Simulation summary

Calculations on cubic Li2PdGa (F-43m) with r2SCAN yield a magnetic moment per formula unit of 0.00 μB.
With r2SCAN+rVV10, we obtain for orthorhombic K2NiO3 (Cmcm) a magnetic moment per formula unit of 0.00 μB.
With r2SCAN, we obtain for cubic NbNi6Al (Fm-3m) a magnetic moment per formula unit of 0.00 μB.
Calculations on GdY2Zn6Al6 (Fmmm) with HSE06 (remark: another spin order may be lower) yield a magnetic moment per formula unit of 7.14 μB.
Calculations on monoclinic MnSnAs2O8 (C2/c) with r2SCAN (remark: another spin order may be lower) yield a magnetic moment per formula unit of 3.0 μB.
Calculations on monoclinic Zr2TiN2 (C2/m) with r2SCAN yield a magnetic moment per formula unit of 0.00 μB.
Calculations on orthorhombic AgCuF3 (Imma) with r2SCAN yield a magnetic moment per formula unit of 1.0 μB.
With r2SCAN, we obtain for orthorhombic Mn3FeRh2As3 (Amm2) a magnetic moment per formula unit of 9.31 μB.
With BEEF-vdW, we obtain for lawrencite (FeCl2) a magnetic moment per formula unit of 4.00 μB.
With r2SCAN, we obtain for Hg2Cd2ZnSe5 (C2) a magnetic moment per formula unit of 0.00 μB.
Calculations on orthorhombic BeSi4O9 (Cccm) with HSE06 yield a magnetic moment per formula unit of 0.00 μB.
Calculations on orthorhombic CaCo3Si2 (Imma) with r2SCAN yield a magnetic moment per formula unit of 0.00 μB.